First-principles data

Calculations on Pr2NiO3F2 (space group Cccm) with r2SCAN+U (remark: 4f moments left out) yield a total magnetic moment per formula unit of 0.00 μB.
Calculations on Ca2Ru2Al (space group Immm) with r²SCAN yield a net magnetic moment of 0.00 μB/formula unit.
With r²SCAN, we obtain for B6O13Zn4 (space group I-43m) a total spin moment of 0.00 μB/formula unit.
Calculations on CsInI4 (cesium indium iodide) (space group P6_222) with PBE yield a magnetic moment per formula unit of 0.00 μB.
With r²SCAN, we obtain for Na2SO3 (space group P-3) a magnetic moment per formula unit of 0.00 μB.
With PBEsol, we obtain for Fe3MgSn2 intermetallic (space group P6/mmm) (remark: another spin order may be lower) a magnetic moment of 5.32 μB per formula unit.
With r2SCAN+U+rVV10, we obtain for RbMnWBr6 (rubidium manganese tungsten bromide) (space group P-6m2) a total spin moment of 0.00 μB per formula unit.
Calculations on SrZnGa intermetallic (space group P6_3/mmc) with r²SCAN (remark: the magnetic order is undecided) yield a total magnetic moment of 0.3 μB per formula unit.
Calculations on Ta5Cr2C5 (tantalum chromium carbide) (space group I4/mmm) with r²SCAN yield a total spin moment of 0.00 μB/formula unit.
With r²SCAN, we obtain for BaLaNbO5 (barium lanthanum niobium oxide) (space group P4/nmm) a total magnetic moment of 0.00 μB per formula unit.
Calculations on CoPb2I6 (space group C2/m) with PBEsol (remark: another spin order may be lower) yield a net magnetic moment of 3.00 μB/formula unit.
Calculations on Ti3CoIr2 intermetallic (space group Cmmm) with r²SCAN yield a total magnetic moment per formula unit of 0.00 μB.